According to r²SCAN with HSE06 band edges, the 6H-SiC(0001)/CuTe interface (remark: this method failed its lab check) has an electron barrier of 0.71 eV and a hole barrier of 2.20 eV.